Task: estimate the r2SCAN meta-GGA result for ordered AlTlS₀.₅Se₁.₅ (P3m1) (-3% (0001) biaxial strain).
Answer: lowest zone-centre optic mode frequency (negative when imaginary) 30.71 cm⁻¹